Mg$_{8}$PtSi$_{2}$ (C2/m)
functional: DFT-r2SCAN
energy above the hull (EAH): 89 meV/atom
cohesive energy E$_{c}$: 2.86 eV/atom
Fermi-level density of states: 0.21 per eV per atom
γ$_{bare}$: 5.4 mJ/(mol K²)
calculated density: 3.49 g/cc
formation enthalpy with spin-orbit coupling: -0.242 eV/atom

BaNi2Sn (R-3m)
functional: DFT-r2SCAN
energy above the hull (EAH): 122 meV/atom
cohesive energy E$_{c}$: 3.95 eV/atom
Fermi-level density of states: 0.75 per eV per atom
γ$_{bare}$: 7.08 mJ/(mol K²)
calculated density: 6.67 g/cc
formation enthalpy with spin-orbit coupling: -0.303 eV/atom

Ca$_{2}$Pt$_{4}$AgSn$_{3}$ (P$\bar{4}$m2)
functional: DFT-r2SCAN
energy above the hull (EAH): 78 meV/atom
cohesive energy E$_{c}$: 4.66 eV/atom
Fermi-level density of states: 0.52 per eV per atom
γ$_{bare}$: 12.3 mJ/(mol K²)
calculated density: 10.23 g/cc
formation enthalpy with spin-orbit coupling: -0.677 eV/atom

HoAuIn (P$\bar{6}$2m)
functional: DFT-r2SCAN
remark: 4f levels left out
energy above the hull (EAH): 0.0 meV/atom
Fermi-level density of states: 0.32 per eV per atom
γ$_{bare}$: 2.31 mJ/(mol K²)
calculated density: 11.8 g/cc
formation enthalpy with spin-orbit coupling: -0.878 eV/atom

Sc4AgAl12 (Im-3m)
functional: DFT-r2SCAN
energy above the hull (EAH): 73 meV/atom
cohesive energy E$_{c}$: 4.03 eV/atom
Fermi-level density of states: 0.34 per eV per atom
γ$_{bare}$: 13.8 mJ/(mol K²)
calculated density: 3.40 g/cc

CaLaCu$_{2}$ (P2$_{1}$/m)
functional: DFT-r2SCAN
energy above the hull (EAH): 4 meV/atom
cohesive energy E$_{c}$: 3.59 eV/atom
Fermi-level density of states: 0.63 per eV per atom
γ$_{bare}$: 5.96 mJ/(mol K²)
calculated density: 5.20 g/cc

Ti$_{5}$VAu$_{2}$ (P$\bar{4}$m2)
functional: DFT-r2SCAN
energy above the hull (EAH): 0.0 meV/atom
cohesive energy E$_{c}$: 4.73 eV/atom
Fermi-level density of states: 0.65 per eV per atom
γ$_{bare}$: 12.24 mJ/(mol K²)
calculated density: 8.78 g/cc
formation enthalpy with spin-orbit coupling: -0.396 eV/atom

Sr$_{2}$Ir$_{2}$Al (Immm)
functional: DFT-r2SCAN
energy above the hull (EAH): 57 meV/atom
cohesive energy E$_{c}$: 4.80 eV/atom
Fermi-level density of states: 0.37 per eV per atom
γ$_{bare}$: 4.40 mJ/(mol K²)
calculated density: 8.57 g/cc
formation enthalpy with spin-orbit coupling: -0.499 eV/atom